crystal & space group & case & functional & remark & result & measured \\
\hline
KZnSb & P6_3/mmc, no. 194 & - & r2SCAN+rVV10 & - & energy of formation -0.50 eV per atom & - \\
KCaAsO4 & Cmcm, no. 63 & - & DFT (r2SCAN) & - & net moment 0.00 μB per atom & - \\
Ti5CrRu6 & Immm, no. 71 & - & DFT (r2SCAN) & - & resistivity times mean free path along worst axis 28.9 ×10⁻¹⁶ Ω m²; spin polarisation of current -36 % & - \\
MgNiO2 & R-3m, no. 166 & at 600 K & r2SCAN+U & - & lattice thermal conductivity (a) 12 W/(m K); lattice thermal conductivity (b) 12 W/(m K); lattice thermal conductivity (c) 9.6 W/(m K) & - \\
KAgHg2Cl6 & C2/c & - & r2SCAN+rVV10 & - & nearest neighbours (Hg–Cl) 2.35 Å; nearest neighbours (Ag–Cl) 2.62 Å; nearest neighbours (K–Cl) 3.16 Å & - \\
GaAlBSb3 & Imm2, no. 44 & - & DFT (r2SCAN) & - & lowest optical phonon at the zone centre (negative if imaginary) 59.16 cm⁻¹ & - \\
Mg3Pd4Pt3P2 & Cmmm, no. 65 & - & DFT (r2SCAN) & - & unscreened plasma energy of free electrons 4.25 eV; least unscreened plasma energy over polarisations 3.89 eV; lowest plasmon 14.43 eV; plasmonic quality −ε1/ε2 at 633 nm 0.36; sunlight absorbed by an opaque piece 38 %; daylight through a 10 nm film 24 % & - \\
high-pressure UO3 & - & +3.6% shear strain between [100] and [010] & hybrid DFT (HSE06) & - & calculated band gap 3.78 eV & unstrained UO3 (phase not stated): band gap 2.3 eV \\
Nb2Ta & C2/m, no. 12 & +1% uniaxial strain along [100] & r2SCAN+SOC & - & volume 18.0 Å³ per atom & - \\
ZrN(100) (Fm-3m)/AlGaN2(010) (Pmc2_1) [wurtzite (10-10)] interface & - & - & r2SCAN+rVV10 with HSE06 band edges & this method failed a lab check: a barrier's change between two metals on one substrate & electron barrier 1.84 eV; hole barrier 2.55 eV & - \\
Ba2HfTiO6 & P4mm, no. 99 & titanium on the hafnium site (Ti_Hf) & r2SCAN with HSE06 band edges & - & relaxation energy (hole capture at charge -1) 0.50 eV; mean phonon energy (hole capture at charge -1) 69 meV; lower bound on the Huang Rhys factor (hole capture at charge -1) 7.3; emission width at 300 K (hole capture at charge -1) 0.47 eV & - \\
NbSb3O8 & Pc, no. 7 & - & hybrid DFT (HSE06) & - & calculated least direct gap 3.48 eV; calculated band gap with spin-orbit coupling 3.13 eV; calculated least direct gap with spin-orbit coupling 3.48 eV & - \\
CoGe & Pnma, no. 62 & (001) slab, 6.0 Å film & r2SCAN+rVV10 & - & work function 4.78 eV & - \\
GeSi7 & P-43m & (311) surface & HSE06, as a correction to r2SCAN+rVV10 & - & surface ionisation energy by HSE06 5.14 eV; surface electron affinity by HSE06 4.18 eV & - \\
MgCu2Au2 & C2/m, no. 12 & - & DFT (r2SCAN) & - & shear modulus 34.7 GPa; Young's modulus 95.4 GPa; Poisson ratio 0.37; density 12 g/cm³; hydrostatic bulk modulus 125 GPa; universal anisotropy index 2.4 & - \\
Mg6Cu16Si7 & Fm-3m, no. 225 & - & DFT (r2SCAN) & - & mean Bader basin volume (Mg) 6.4 Å³; mean Bader basin volume (Cu) 14.8 Å³; mean Bader basin volume (Si) 16.2 Å³ & - \\